First-principles data

Within r2SCAN, MgAgIn2 (I4/mmm) is found to have a formation energy of -0.10 eV/atom.
Within r²SCAN+rVV10, Zn-In-Ge-O glass (cation ratio Zn:In:Ge = 51:37:12) (remark: a learned potential made the glass) is found to have a density of 5.970 g/cm³, a Young's modulus of 95.441 GPa, a mean coordination of the cations of 4.722, a mean bond length of 2.037 Å and a formation energy of -1.679 eV/atom.
Within r²SCAN+rVV10, a film of tetragonal Pd4Se(001) on cubic LaAlO3(100), fit 2 (remark: this method failed a lab check: work of separation) is found to have a work of separation of 1.98 J/m².
Within rVV10, H2InI5 (P1, no. 1) is found to have a lowest optical phonon at the zone centre (negative if imaginary) of 31.60 cm⁻¹.
Within r2SCAN, CaCu2O2 (I41/amd, no. 141) (remark: has imaginary modes) is found to have a most imaginary phonon frequency of -76 cm-1, a highest phonon frequency of 686 cm-1 and a highest longitudinal phonon frequency at gamma of 686 cm-1.
Within r²SCAN+U, an olivine iron phosphate(101) slab (Pnma, no. 62) (outermost layer 2 O, subsurface O) is found to have a surface energy of 0.69 J/m2.
Within LDA, Lu2AgSn (Fm-3m) (on the lattice of Y2AgSn) is found to have a density of states within about 0.2 eV of the Fermi level of 1.031 states/eV per atom and a mean Fermi velocity of 3.308 10⁵ m/s.
Sr2CuFeO3S (P4/nmm, no. 129) was studied in r2SCAN, where its energy above hull equals 0.0 meV/atom, its cohesive energy equals 5.07 eV/atom and its density equals 5.26 g/cm³.
Within r2SCAN, CsAu(IO3)4 (C2, no. 5) is found to have an energy above hull of 5 meV/atom, a cohesive energy of 2.86 eV/atom, a density of 5.40 g/cm³ and a formation energy with spin-orbit coupling of -0.446 eV/atom.
Within r2SCAN, Ba3Cu2Ga4 (P-6m2) is found to have a states at the Fermi level of 0.58 per eV per atom.
Sr5Co2N4 (P4/ncc) was studied in r2SCAN, where its largest spin moment within a sphere equals 1.60 μB and its best other order less best altermagnet equals -0.1 meV per magnetic atom.
Within r²SCAN+U, trirutile Cr2WO6 is found to have an electrons per atom (filled shells, Cr 3d) of 4.0, a band centre from the valence band top (filled shells, Cr 3d) of -2.41 eV, an electrons per atom (filled shells, W 5d) of 2.9, a band centre from the valence band top (filled shells, W 5d) of -5.42 eV, an electrons per atom (filled shells, O 2p) of 4.9 and a band centre from the valence band top (filled shells, O 2p) of -3.77 eV.
SnGe3S4 (Pm, no. 6) (at 300 K) was studied in r²SCAN+rVV10, where its median free path (heat carriers) equals 22 nm, its median speed (heat carriers) equals 1.9 km/s and its median lifetime (heat carriers) equals 9.9 ps.
Within r2SCAN, Y6InBiO2 (Fm-3m) (+0.5% uniaxial strain along [110]) is found to have a calculated band gap of 0.00 eV.
Within r2SCAN, YSiBO5 (P31, no. 144) (at 600 K) is found to have a lattice thermal conductivity (a) of 2.0 W/(m K), a lattice thermal conductivity (b) of 2.0 W/(m K) and a lattice thermal conductivity (c) of 3.2 W/(m K).
Within r2SCAN, ZrCu4Si2 (P42/mnm, no. 136) is found to have a mean energy of a set of vacancies of 1.41 eV.
pentasulfane (H2S5) (C2/c, no. 15) was studied in r²SCAN+D4, where its volume equals 20.7 Å³/atom.
YMg11 (I41/amd) was studied in r2SCAN, where its nearest neighbours (Mg–Mg) equals 2.95 Å and its nearest neighbours (Y–Mg) equals 3.70 Å.
Within r2SCAN, V5Ge (Cmmm, no. 65) is found to have a net magnetic moment of 0.00 μB/atom.
Be3GeP2Te2 (P-4m2, no. 115) was studied in r²SCAN+rVV10, where its calculated band gap equals 1.01 eV.
MnInAlF6 (P312) was studied in r²SCAN+U, where its energy above hull equals 50 meV/atom and its density equals 3.58 g/cm³.
A P_i center in Y2HfN3 (Immm, no. 71) was studied in r2SCAN (remark: with one N atom pushed out of its site), where its binding energy of one added P atom equals -4.17 eV and its volume that one added P atom takes up equals 26.1 Å³.
Mg3B7O13F (R3c, no. 161) (at 600 K) was studied in r2SCAN, where its lattice thermal conductivity (a) equals 7.2 W/(m K), its lattice thermal conductivity (b) equals 7.2 W/(m K) and its lattice thermal conductivity (c) equals 7.5 W/(m K).
Within r2SCAN, Cs3NaCd2F9 (P-3m1, no. 164) is found to have a mean field temperature of 209 K, a Curie Weiss temperature of 207 K and a magnon bandwidth of 1570 meV.